Simulation summary

We ran r2SCAN+SOC on Ga₅As₂PS₃ (space group No. 25) and found that its thermoelectric power of the undoped crystal at 900 K with density-of-states scattering is -849 μV/K.

When HfTa₂O₇ (space group No. 205) is calculated with PET-OMAD-S+D3(BJ) (machine-learned potential), the frequency of the lowest Γ-point optical mode (negative values denote imaginary frequencies) is 38.51 cm^-1.

When AuSc₆S₄ (space group No. 63) is calculated with r²SCAN, the absorptive part of the interband relative permittivity at 3 eV is 5.3 and the absorptive part of the interband relative permittivity at 5 eV is 5.3.

We ran r2SCAN+rVV10 on Al₀.₄₉Si₀.₁₉La₀.₁₈Hf₀.₁₄O₁.₁₅N₀.₃₄ glass (remark: a learned potential made the glass) and found that its ρ is 4.840 g/cc, its tensile modulus is 122.066 GPa, its average cation coordination is 5.054, its avg. bond length is 2.042 Å and its formation energy is -2.873 eV per atom.

We ran r2SCAN+rVV10 on P63mc MoN(10-10) on Fm-3m Th(100) and found that its work per unit area to separate the interface into two free surfaces is 3.61 J m-2 and its smallest cross-interface atomic separation is 2.31 Å.

When CsCl-type YAu is calculated with r²SCAN, the electronic DOS at the Fermi energy is 0.51 per eV per atom.

We ran r²SCAN on MgAg₂Ga₂ (space group No. 12) and found that its electronic DOS at the Fermi energy is 0.31 per eV per atom.

When BaMoAsO₆ (space group No. 149) is calculated with HSE06, the size of the largest magnetic moment inside any molybdenum atomic sphere is 0.52 μB.

When MgCu₂ (100)/germanium selenide (001) is calculated with r2SCAN+rVV10, the smallest cross-interface atomic separation is 2.28 Å and the interfacial dipole energy is -0.47 eV.

When Eu2TeBr2 (space group R-3m) is calculated with r2SCAN+rVV10, the ab-plane effective electron mass is 0.42 m_e and the electron mass parallel to the c-axis is 1.5 m_e.

When ScMgAl₂ (space group No. 63) is calculated with r²SCAN, the magnitude of e²qQ/h at the Mg site is 1.98 MHz, the highest zero-field quadrupole resonance frequency of the Mg nuclei is 0.538 MHz, the electric field gradient V_zz at Al is -1.14 ×10²¹ V/m², the EFG asymmetry (Al) is 0.54, the magnitude of e²qQ/h at the Al site is 4.03 MHz and the highest zero-field quadrupole resonance frequency of the Al nuclei is 1.15 MHz.

We ran r2SCAN+rVV10 on KS₆Br (space group No. 2) and found that its calculated E_g (1L) is 2.54 eV and its calculated lowest single-layer direct bandgap is 2.74 eV.